DFT results

compound & space group & case & method & magnetic-ion contribution to the states at the poorer edge of the DMFT gap (0 if there is no gap or a wide band sets it) [%] & electronic heat capacity coefficient by DMFT [mJ/(mol K²)] \\
\hline
Nb2V4InSn & P4/mmm & double counting: fixed, bands: pbesol, kelvin: 600 & PBEsol+DMFT at 600 K with a fixed double counting & 0.00 & 43.2 \\